Simulation summary

Q: What does r2SCAN give for the (11-2) facet of Lu<sub>5</sub>Ru<sub>2</sub>O<sub>12</sub> [#12] (terminated by O over RuO<sub>4</sub>)?
A: The γ<sub>surf</sub> is 1.08 J m-2.